First-principles data

compound	symmetry	theory	result
defect chalcopyrite ZnGa₂Se₄	-	PBEsol	unit cell volume 330.7 Å³; number of atoms in the cell 14; volume per atom 23.62 Å³
TaNi₂Al₅	I4/mmm, No. 139	MACE-MPA-0 (machine-learned potential)	volume of the unit cell 223.3 Å³; number of formula units Z 2; volume per atom 13.96 Å³
Ca₂NI	R3̄m, No. 166	MACE-MPA-0 (machine-learned potential)	cell volume V (hexagonal axes) 277.4 Å³; number of formula units Z 3; volume per atom 23.12 Å³
CdZn₄SeTe₄	Imm2, No. 44	r2SCAN	conventional cell volume 571.2 Å³; number of formula units Z 2; volume per atom 28.56 Å³
In₂Al(BO₃)₃	P3̄c1, No. 165	HSE06	unit cell volume (Z = 2) 286.8 Å³
SnGe	P6₃mc, No. 186	PET-OMat-S (machine-learned potential)	cell volume V (4 atoms) 120.3 Å³; volume per atom 30.07 Å³
V₃Al	P4/mmm, No. 123	r2SCAN	unit cell volume (16 atoms) 227.8 Å³; volume per atom 14.24 Å³
MgOs₂Zn₅	Amm2, No. 38	r2SCAN	unit cell volume (16 atoms) 223.8 Å³
Sr₅Si₂N₆	C2/c, No. 15	r2SCAN	cell volume V 862.7 Å³; number of formula units Z 4
InBN2	P3m1	PBEsol	unit cell volume 41.53 Å³; number of atoms in the cell 4
CuZnP	F4̄3m, No. 216	PBEsol	unit cell volume (12 atoms) 175.2 Å³; volume per atom 14.60 Å³
quartz-type GeO₂	-	MS2	unit cell volume 122.2 Å³; number of atoms in the cell 9
V₂Ir₃Hg	P4/mmm, No. 123	r2SCAN	conventional cell volume (6 atoms) 89.95 Å³
Pb₂CGe	P3m1, No. 156	LDA	cell volume (12 atoms) 273.5 Å³
Rb₂InBiI₆	Fm3̄m, No. 225	PBEsol	unit cell volume 1882 Å³; number of atoms in the cell 40
Zr₂Ti₃C₄N	Immm, No. 71	r2SCAN	cell volume 224.8 Å³; number of atoms in the cell 20; volume per atom 11.24 Å³
Mg₃Cd	P6₃/mmc, No. 194	rev-vdW-DF2	conventional cell volume (8 atoms) 172.5 Å³; volume per atom 21.56 Å³
vacancy-ordered double perovskite Rb₂GeCl₆	-	PBE	cell volume V 1074 Å³; number of atoms in the cell 36
LuSiO	R3̄m, No. 166	r2SCAN	unit cell volume (hexagonal axes, 18 atoms) 291.8 Å³
Fe₃Pd₂Pt₂Ni₂	Cm, No. 8	EAM (force field)	unit cell volume 227.6 Å³; number of atoms in the cell 18
TbFe₃Ge₉	R32, No. 155	PBE	unit cell volume (hexagonal axes) 1303 Å³; number of atoms in the cell 78; volume per atom 16.70 Å³
Sr₄MnRuO₈	Cmmm, No. 65	r2SCAN+U	unit-cell volume 384.4 Å³; number of formula units Z 2
AuAg	Pmmn	r2SCAN-L	unit-cell volume (Z = 2) 71.65 Å³; volume per atom 17.91 Å³
YAuZn	I4mm, No. 107	PW91	unit cell volume 125.3 Å³; number of formula units Z 2; volume per atom 20.89 Å³